We ran r2SCAN+rVV10 on YPSe2S2 (P-1, #2) and found that its layer thickness between outermost nuclei is 5.61 Å, its layer spacing in the crystal is 7.02 Å and its shortest contact between layers is 3.62 Å.
We ran r2SCAN+rVV10 on Ru2Te3Se (Pm, #6) and found that its layer thickness between outermost nuclei is 3.45 Å, its layer spacing in the crystal is 5.98 Å and its shortest contact between layers is 3.39 Å.
When Ba2Sc2Si2O (I4/mmm) is calculated with r2SCAN+rVV10, the layer thickness between outermost nuclei is 5.94 Å, the layer strain when freed is -0.8 %, the layer spacing in the crystal is 8.66 Å and the shortest contact between layers is 3.86 Å.
When C2H8NNaO6P2 (P-1, #2) is calculated with r2SCAN+rVV10, the layer thickness between outermost nuclei is 8.71 Å, the layer spacing in the crystal is 8.62 Å and the shortest contact between layers is 1.52 Å.
When tantalum carbosulfide (R-3m, #166) is calculated with r2SCAN+rVV10, the layer thickness between outermost nuclei is 5.57 Å, the layer strain when freed is 0.0 %, the layer spacing in the crystal is 8.60 Å and the shortest contact between layers is 3.58 Å.
When VPS4 (C2/m, #12) is calculated with r2SCAN+rVV10, the layer thickness between outermost nuclei is 3.78 Å, the layer spacing in the crystal is 6.22 Å and the shortest contact between layers is 3.63 Å.
We ran r2SCAN+rVV10 on LaScC (Pmmn) and found that its layer thickness between outermost nuclei is 5.45 Å, its layer spacing in the crystal is 8.43 Å and its shortest contact between layers is 4.21 Å.
We ran r2SCAN+rVV10 on PdNb2Se4S2 (C2/m, #12) and found that its layer thickness between outermost nuclei is 3.54 Å, its layer spacing in the crystal is 6.06 Å and its shortest contact between layers is 3.53 Å.
We ran r2SCAN+rVV10 on the Ba-Ni-Cu compound Ba2NiCu2 (R-3m, #166) and found that its layer thickness between outermost nuclei is 5.10 Å, its layer strain when freed is 0.8 %, its layer spacing in the crystal is 9.13 Å and its shortest contact between layers is 3.94 Å.
When digallium trisulfide (R-3m, #166) is calculated with r2SCAN+rVV10, the layer thickness between outermost nuclei is 5.66 Å, the layer strain when freed is 0.0 %, the layer spacing in the crystal is 8.75 Å and the shortest contact between layers is 3.70 Å.
We ran r2SCAN+rVV10 on WNb2Se2S4 (Cm, #8) and found that its layer thickness between outermost nuclei is 3.26 Å, its layer strain when freed is 0.0 %, its layer spacing in the crystal is 6.22 Å and its shortest contact between layers is 3.55 Å.